## Au2 In1 La4 Rh1 in R-3m
r2SCAN meta-GGA results
volume of the conventional unit cell (hexagonal axes, 24 atoms): 640.0 Å³

## Ho1 O4 Y1 in Cm
r2SCAN meta-GGA results
unit cell volume: 152.6 Å³
number of atoms in the cell: 12

## P2 Pr1 Ru2 in I4/mmm
r2SCAN meta-GGA results
volume of the unit cell: 172.7 Å³
number of formula units Z: 2

## wurtzite InP in P63mc
Vashishta (force field) results
unit cell volume (Z = 2): 103.4 Å³

## LiCuFBr in R3m
PET-MAD-S 1.6 (machine-learned potential) results
unit cell volume (hexagonal axes): 212.0 Å³
number of atoms in the cell: 12

## Al8 Co4 Ni2 Pt1 Rh1 in I4/mmm
MACE-MPA-0 (machine-learned potential) results
unit cell volume: 393.1 Å³
number of atoms in the cell: 32

## F2 Ge4 S7 in C2
r2SCAN+rVV10 results
unit-cell volume (Z = 2): 585.0 Å³
volume per atom: 22.50 Å³

## C2 Ta1 Ti1 in P4/mmm
GGA-PBE results
conventional cell volume: 43.01 Å³
number of atoms in the cell: 4

## Ge1 Pt1 Y1 in Imm2
r2SCAN meta-GGA results
volume of the unit cell (12 atoms): 234.1 Å³

## Pd in Fm-3m
vdW-DF-cx results
volume of the unit cell: 58.48 Å³
number of atoms in the cell: 4
volume per atom: 14.62 Å³

## C1 O1 S1 Si2 in Cc
SevenNet-l3i5 (machine-learned potential) results
unit-cell volume: 328.5 Å³
number of atoms in the cell: 20

## Ba3 P4 Sb2 in P2_1/c
r2SCAN meta-GGA results
unit cell volume (18 atoms): 552.2 Å³